Simulation summary

HSE06 with r²SCAN's spin-orbit shift gives an AlOCl/PdS2 van der Waals heterostructure a calculated E_g(PdS2) of 2.21 eV and a calculated E_g(AlOCl) of 7.51 eV. HSE06 with r²SCAN's spin-orbit shift predicts that InOCl on Mo0.5W0.5Te2 has a calculated E_g(Mo0.5W0.5Te2) of 1.29 eV and a calculated E_g(InOCl) of 4.25 eV.